First-principles data

We ran Meep, on r2SCAN with the gap of HSE06 on Li₂In₃Si₂As (#44) and found that its polarization contrast ratio of the wire grid at a wavelength of 365 nm is 60.7 dB and its transmittance of the wire-grid polarizer at 365 nm is 58 %.